Simulation summary

| Compound | Space group | System | Theory | Remark | Result |
|---|---|---|---|---|---|
| amorphous Zn62W20Ga18 oxide | - | - | r2SCAN+rVV10 | a learned potential made the glass | c_v (harmonic, 500 K) 0.488 kJ/(kg K); c_v (harmonic, 600 K) 0.504 kJ/(kg K) |
| BaZrO3 | I4/mcm | (001) surface, ending in ZrO2 over BaO, from the bulk band edges | r2SCAN | - | E_vac − E_CBM 1.96 eV |